{"formula": "tetragonal In2GeSe", "sg": "I-42d", "xc": "r2SCAN meta-GGA", "energy of formation [eV/atom]": -0.3}